DFT results

4H-SnS2 was studied in r²SCAN + SOC, where its intrinsic electrical conductivity in the a direction divided by the relaxation time at 900 K equals 0.0015 ×10¹⁸ per Ω m s and its intrinsic σ/τ along c at 900 K equals 0.0010 ×10¹⁸ per Ω m s.
rhombohedral Ir3Sr2O8 (space group No. 166) was studied in r2SCAN, where its shear modulus μ equals 45 GPa and its Young's modulus E equals 120 GPa.
cubic ReMo2W(331) (space group No. 225) was studied in r2SCAN, where its E_vac − E_F equals 4.40 eV.
Within r²SCAN+rVV10, a random alloy of Cd0.75Ge0.25Se (space group P63mc) (remark: The cell didn't keep the structure that is given, since its atoms moved up to 1.9 Å from their sites and it was strained by 5%, so its values are those of a distorted form) is found to have an average volume per atom of 27.4 Å3/atom.
Within HSE06, tetragonal Al2TlCo3 (space group No. 123) (using the Co3GeAl2 cell parameters) is found to have a lowest optical phonon frequency at Γ (imaginary shown as negative) of 115.1 1/cm.
KGe3As3 (space group Pnma) was studied in r²SCAN+rVV10, where its phonon free energy at 50 K equals 29 meV/atom, its phonon free energy at 100 K equals 24 meV/atom, its phonon free energy at 200 K equals 3 meV/atom, its phonon free energy at 298 K equals -30 meV/atom, its phonon free energy at 600 K equals -171 meV/atom and its phonon free energy at 1000 K equals -419 meV/atom.
Within LDA, tetragonal AlTlCu2Se4 (space group No. 121) is found to have a formation energy from the elements of -0.40 eV per atom.
Within r2SCAN, tetragonal Ga2FeS4 (space group No. 121) is found to have a bulk modulus K of 50 GPa.
Within r2SCAN, rhombohedral InPt2Sr (space group No. 166) is found to have a real part of the dielectric constant at a wavelength of 633 nm of -8.4 and an imaginary permittivity ε″ at 633 nm of 9.1.
Sr2H2S (space group P-3m1) was studied in r2SCAN, where its conduction-band effective mass equals 0.64 mₑ.
Within r2SCAN, alpha-RuP4 is found to have an EFG tensor eigenvalue V_zz for Ru of 11.9 ×10²¹ V/m², a Ru-site field-gradient asymmetry parameter of 0.68, an abs(C_Q) for Ru of 133 MHz and a max. NQR freq. (Ru) of 37.0 MHz.
Within HSE06, orthorhombic PaO2I (space group No. 63) is found to have a calculated bandgap of 2.72 eV.